Computed values

We ran r2SCAN+SOC on the (001) surface of SnGe3 (Cmcm) (6.3 Å film, hydrogen-capped) and found that its surface formation energy with respect to the bulk and H<sub>2</sub> molecules is 0.350 J/m2.